Computed values

La3Au2Zn2Si4 (Immm) by r2SCAN -> zinc electric field gradient (Vzz) -3.60 ×10²¹ V/m², electric field gradient asymmetry η at the zinc nucleus 0.01, modulus of the zinc nuclear quadrupole coupling e²Qq/h 10.6 MHz, highest Zn NQR frequency 3.19 MHz
CrNiIr2 (Pmmm) by r2SCAN + SOC -> m_orb(Cr) for M ∥ c 0.079 μB, Cr orbital magnetic moment (spin quantization axis along b) 0.026 μB, Ni orbital magnetic moment (spin quantization axis along b) 0.039 μB
Bi1 Ga2 La1 (P4/mmm) by r2SCAN+rVV10 -> G 37.3 GPa, Young modulus 92.7 GPa, Poisson's ratio 0.24, density 8.15 g/cc, inverse volume compressibility 60.0 GPa, elastic anisotropy (universal index) 0.18
Cu3 Ga4 Ir1 La2 (P-4m2) by r2SCAN -> density of states at the Fermi level with spin-orbit coupling 0.57 per eV per atom
ordered Sn0.5Ge0.5Te (R-3m), positive charge carriers (holes) by HSE06 + SOC -> maximum PF/τ at room temperature with a Seebeck coefficient of at least 100 μV/K in magnitude 17 ×10¹⁰ W/(m K² s)
iron monosilicide (FeSi) (P2_1/c), +0.8% uniaxial strain along [100] by CHGNet 0.3.0 (machine-learned potential) -> atomic volume 11.0 Å³ per atom
calcium zinc oxysulfide (CaZnOS) (Cmc2_1) by r2SCAN -> mean polar LO phonon energy 52 meV
La5Rh3Al2 (I213) by r2SCAN -> mean Bader effective charge QB of La 1.12 e, mean Bader effective charge QB of Rh -2.21 e, mean Bader effective charge QB of Al 0.51 e
ordered ScMg0.5Zn0.5 (P4/mmm) by r2SCAN -> elastic constant C11 95.9 GPa, elastic constant C12 41.1 GPa, elastic constant C13 55.3 GPa, elastic constant C33 66.0 GPa, elastic constant C44 67.5 GPa, elastic constant C66 45.5 GPa
Ba1 Ca4 Si3 (P4/mmm) by r2SCAN -> minimum Si–Si interatomic distance 2.43 Å, minimum Ca–Si interatomic distance 3.08 Å, minimum Ba–Si interatomic distance 3.75 Å
half-Heusler LiInSn (F-43m) by HSE06 + SOC -> thermopower of the undoped material at room temperature assuming DOS-proportional scattering -27 μV/K, thermopower of the undoped material at 600 K assuming DOS-proportional scattering -21 μV/K, thermopower of the undoped material at 900 K assuming DOS-proportional scattering -6 μV/K
Sc2GeO5 (C2/c) by r2SCAN -> density 3.97 g/cc, energy above the lowest-energy combination of other phases -7 meV/atom, atomization energy per atom 6.39 eV atom⁻¹
PbBiOsO6 (P-31c) by r2SCAN -> Curie temperature TC 325 K, mean-field critical temperature 438 K, Weiss constant θ 438 K, energy width of the spin-wave spectrum 337 meV
Au9 Pd3 Sr1 (C2/m) by r2SCAN -> mean Bader effective charge QB of Sr 1.51 e, mean Bader effective charge QB of Pd -0.02 e, mean Bader effective charge QB of Au -0.16 e
C2 N1 V3 (C2/m) by SOGGA11 -> N(E) within ~0.4 eV of EF 0.691 states/eV per atom
ordered Si0.5Ge0.3Sn0.2 (Cm), neutral point defect V_{Si} (site 1 of 5), 30-atom cell, from the pure elements by SCAN (remark: doubtful: it includes the strain energy of another functional's geometry) -> energy of formation 2.56 eV